First-principles data

formula & space group & case & functional & remark & result \\
\hline
LiHfON & I41md & - & DD-RSH-CAM with spin-orbit coupling & - & theoretical energy gap 4.48 eV \\
Ti$_{5}$Cu & P$\bar{6}$2m & - & DFT (r2SCAN) & - & bare intraband plasma frequency ħω_p 2.38 eV; smallest principal value of unscreened ħω_p 2.10 eV; lowest bulk plasmon energy 15.39 eV; −Re(ε)/Im(ε) at a wavelength of 633 nm 0.12; total solar absorptance of an opaque surface 38 %; daylight transmittance of a 10 nm film 19 % \\
Mg$_{2}$P$_{2}$Se$_{6}$ & R$\bar{3}$ & v$_{Mg}$ center & r2SCAN+rVV10 with HSE06 band edges & further charges may be stable & number of singly occupied orbitals in the +1 charge state 1; number of singly occupied orbitals in the 0 charge state 0.00; number of singly occupied orbitals in the -1 charge state 1; number of singly occupied orbitals in the -2 charge state 0.00 \\
Hf$_{3}$Zn$_{3}$N & Fd$\bar{3}$m & - & r2SCAN+rVV10 & - & atomic volume 15.0 A^3/atom \\
Ti$_{6}$Nb$_{5}$Au & Immm & - & DFT (r2SCAN) & - & net spin moment 0.00 μB/atom \\
La$_{2}$CoIrO$_{6}$ & P2$_{1}$/c & - & r2SCAN+U & - & n-type DOS effective mass 2.0 m_e; effective DOS N$_{c}$ (T = 300 K) 7.1e+19 cm^-3; separation between the lowest conduction band and the next one of the same spin 0.00 eV; spin splitting between the conduction band edges 2.40 eV; hole mass 6.9 m_e; effective hole mass for density of states calculations 9.9 m_e \\
ScIrCoB$_{2}$ & I$\bar{4}$m2 & v$_{B}$[0] center, 25-atom cell, chemical potentials of the pure elements & MACE-MPA-0 (machine-learned potential) & - & ΔE$_{f}$ 1.95 eV \\
PtSTe on HfNBr & - & - & r2SCAN+rVV10 with HSE06 band edges & this method failed a lab check: barrier for holes & valence band discontinuity ΔE$_{v}$ (positive if higher in HfNBr) -2.08 eV \\
MgV$_{2}$O$_{4}$ & I4$_{1}$/a & for T = 300 K & r2SCAN+U & - & frequency below which phonons contribute 50% of κ$_{L}$ 91 1/cm; frequency below which phonons contribute 90% of κ$_{L}$ 191 1/cm \\
Nb$_{3}$WRe & Cmcm & - & DFT (r2SCAN) & - & ε$_{2}$^inter(3 eV) 22; ε$_{2}$^inter(5 eV) 22 \\
Y$_{2}$AgSe & R$\bar{3}$m & - & r2SCAN+rVV10 & - & intraband plasma frequency 3.25 eV; RMS Fermi velocity 4.04 ×10⁵ m/s; electrical resistivity times electron MFP 20.4 ×10⁻¹⁶ Ω m²; minimum plasma frequency 3.04 eV; largest intraband plasma frequency 3.36 eV; resistivity–mean free path product along the best axis 18.8 ×10⁻¹⁶ Ω m² \\
Ti$_{3}$CrCo$_{2}$ & Cmmm & - & DFT (r2SCAN) & - & magnetic polarization J 0.31 T; degree of spin polarisation at the Fermi energy -13 % \\
Ti$_{2}$NiRuSb$_{2}$ & I$\bar{4}$2d & n-type conduction & r2SCAN+SOC & The undoped crystal's own electrons and holes change the coefficient by 10 μV/K or more up to 10¹⁹ per cm³ at 600 K and up to 10²⁰ at 900 K, and the second set's often at heavier doping and lower temperature too. Those values hang on the gap, and on giving electrons and holes the same relaxation time. HSE06 gives these bands a gap of 0.75 eV & Seebeck coefficient at 900 K and a carrier concentration of 1e+18 cm⁻³ -29 uV/K; Seebeck coefficient at 900 K and a carrier concentration of 1e+19 cm⁻³ -141 uV/K; Seebeck coefficient at 900 K and a carrier concentration of 1e+20 cm⁻³ -297 uV/K; Seebeck coefficient at 900 K and a carrier concentration of 1e+21 cm⁻³ -137 uV/K \\
CsTiBr$_{3}$ & C2/m & - & r2SCAN+U+rVV10 & - & compression modulus 18 GPa \\
Pm-3m YMg(100) on Pm-3m BaNbO3(100) & - & - & r2SCAN+rVV10 & - & interface separation energy 2.07 J m⁻²; shortest nearest-neighbor distance across the interface 2.31 Å; ΔΦ (YMg relative to BaNbO$_{3}$) 0.66 eV \\
MgSb2F12 & P-1 & - & r2SCAN+rVV10 & - & K/G 1.30; longitudinal sound velocity 3.58 km s⁻¹; v$_{t}$ 2.20 km s⁻¹; v$_{m}$ 2.43 km s⁻¹; Debye temperature (Θ$_{D}$) 310 K; minimal lattice thermal conductivity (k$_{min}$) 0.82 W/(m K) \\
NaAgF$_{4}$ & I4/mcm & - & G0W0@r2SCAN & - & offset of the lowest direct bandgap above the fundamental bandgap in one-shot GW before excitonic corrections 0.07 eV \\
SrSc(BO$_{3}$)$_{2}$ & R$\bar{3}$ & - & DFT (r2SCAN) & - & ρλ along the worst axis 154 ×10⁻¹⁶ Ω m²; current spin polarization -100 % \\
Rb$_{3}$BS$_{3}$(10$\bar{2}$) surface & P2$_{1}$/c & - & r2SCAN+rVV10 & - & surface IP 3.62 eV \\
ScMgIn$_{2}$ & P4/mmm & - & DFT (r2SCAN) & - & reflectivity at 450 nm 57 %; reflectivity at 550 nm 63 %; reflectivity at 633 nm 63 %; reflectivity at 650 nm 62 % \\
Ta6W3Ru & P21/m & - & DFT (r2SCAN) & - & Ta 5d projected DOS at the Fermi level (states/eV per Ta atom) 0.44; W 5d projected DOS at the Fermi level (states/eV per W atom) 0.45; Ru 4d projected DOS at the Fermi level (states/eV per Ru atom) 0.24 \\
VAs$_{3}$O$_{9}$ & Cc & - & r2SCAN+U & - & effective hole mass along a direction tilted 18° from the c axis 22 m_e; hole mass 18° off the bc-plane normal 30 m_e; hole effective mass along the b axis 45 m_e \\
AgCr(PO$_{4}$)$_{2}$ & P$\bar{1}$ & - & r2SCAN+U & - & Ag-site V$_{zz}$ 4.01 ×10²¹ V/m²; electric field gradient asymmetry η at the silver nucleus 0.77; Cr-site V$_{zz}$ 5.41 ×10²¹ V/m²; electric field gradient asymmetry η at the chromium nucleus 0.75; Cr quadrupolar coupling magnitude 19.6 MHz; highest Cr NQR frequency 10.7 MHz \\
ScCrS$_{3}$ & R$\bar{3}$ & - & DFT (r2SCAN) & without LO-TO splitting & ω$_{max}$(Γ) 356 1/cm \\